Calculated properties

r2SCAN gives the 119Sn Mössbauer spectrum of Sn4As3P (P4/mmm) a mean isomer shift against CaSnO3 or SnO2 of 2.52 mm/s.
r2SCAN predicts that tin-119 Mössbauer spectra of Sn2Pt2ZrHf (#6) has a mean isomer shift against CaSnO3 or SnO2 of 1.46 mm/s.